Simulation summary

Task: estimate the r²SCAN+rVV10 result for LaHI<sub>2</sub> [R3m, no. 160].
Answer: mean electron mass within the layers 1.81 mₑ

Q: What does r²SCAN+rVV10 give for 1T-Lu<sub>2</sub>CCl<sub>2</sub>?
A: The mean electron mass within the layers is 0.33 mₑ.

Q: What does r²SCAN+rVV10 give for LaMgAsI2 [P2/m]?
A: The mean electron mass within the layers is 0.54 mₑ.